First-principles data

Within rev-vdW-DF2, Y2La2TeSe3At4 (No. 8) is found to have a unit cell volume of 924.7 Å³ and a number of formula units Z of 2.
Rh2YB2C (No. 69) was studied in DFT (r2SCAN), where its volume of the conventional unit cell equals 294.4 Å³, its number of atoms in the cell equals 24 and its volume per atom equals 12.27 Å³.
Ga3V2Ti3 (No. 193) was studied in DFT (r2SCAN), where its unit-cell volume (Z = 2) equals 247.5 Å³ and its volume per atom equals 15.47 Å³.
Within r²SCAN+rVV10, Rb2SbBr5 (I4mm) is found to have a cell volume V (Z = 2) of 581.0 Å³.